Computed values

Ac2Au2In in P4/mbm, No. 127 was studied in r2SCAN, where its volume of the unit cell (Z = 2) equals 292.6 Å³.

Sr2PdCd in P4/mmm, No. 123 was studied in HSE06, where its volume of the unit cell (4 atoms) equals 118.7 Å³.

Within PET-OMAD-S (machine-learned potential), InGa4NAs4 in Cm, No. 8 is found to have a volume of the unit cell of 416.1 Å³, a number of formula units Z of 2 and a volume per atom of 20.80 Å³.

Within PBEsol, HgZn2Sn in F-43m, No. 216 is found to have a volume of the unit cell of 323.3 Å³ and a number of formula units Z of 4.

Within PBEsol, In2PAs in P-4m2, No. 115 is found to have a volume of the unit cell of 106.5 Å³ and a number of atoms in the cell of 4.

Zn2GaO2N in Cmc21, No. 36 was studied in HSE06+D3, where its volume of the unit cell equals 275.3 Å³, its number of atoms in the cell equals 24 and its volume per atom equals 11.47 Å³.

Within r²SCAN+rVV10, Li3NbSe4 in P-43m, No. 215 is found to have a volume of the unit cell (Z = 1) of 236.3 Å³.

Within r2SCAN, La3Rh8Au in R-3m is found to have a volume of the unit cell (hexagonal axes, 36 atoms) of 664.2 Å³.

Within r2SCAN, Y5Sc3Sb8 in R-3m is found to have a volume of the unit cell (hexagonal axes) of 1359 Å³ and a number of formula units Z of 3.

Within PBEsol, TiP2S6 in Fdd2 is found to have a volume of the unit cell (Z = 8) of 1858 Å³ and a volume per atom of 25.80 Å³.

Within PBE, NdFe6Ga6 in Immm, No. 71 is found to have a volume of the unit cell of 378.0 Å³, a number of formula units Z of 2 and a volume per atom of 14.54 Å³.

Within r²SCAN+rVV10, Ta2SiTe4 in P21/c, No. 14 is found to have a volume of the unit cell (Z = 4) of 720.4 Å³ and a volume per atom of 25.73 Å³.

Within PET-MAD-S 1.6 (machine-learned potential), TaVWSi6 in Fmm2, No. 42 is found to have a volume of the unit cell of 481.7 Å³ and a number of atoms in the cell of 36.

Within r2SCAN, NdIn3(BO3)4 in R32 is found to have a volume of the unit cell (hexagonal axes, 60 atoms) of 686.4 Å³ and a volume per atom of 11.44 Å³.

Ag2Cr2O7 in C2/m, No. 12 was studied in r2SCAN, where its volume of the unit cell equals 315.7 Å³ and its number of atoms in the cell equals 22.

Ca2H3Br in P-3m1, No. 164 was studied in PET-OMat-S (machine-learned potential), where its volume of the unit cell (Z = 1) equals 91.54 Å³.